Computed values

Crystal & Symmetry & System & Theory & Remark & Result \\
\hline
zircon-type O$_4$SiZr & I4$_1$/amd & As interstitial migration, 1- charge state & HSE06 & - & migration barrier along [0 0 1] 0.61 eV \\
SiC & - & Pd migration by the interstitial mechanism, 3C, charge +1, unpaired electrons: 1 & r2SCAN & this method missed its lab check & ΔE$_m$ for three-dimensional migration 1.50 eV \\
ordered crystalline GaInO$_4$Zn & P2/m & S interstitial migration, 2+ charge state & r2SCAN & - & migration barrier along [0 1 0] 1.34 eV; upper-bound migration barrier for 2D percolation within the (0 0 1) plane 1.63 eV; upper-bound migration barrier for 3D percolation 2.49 eV \\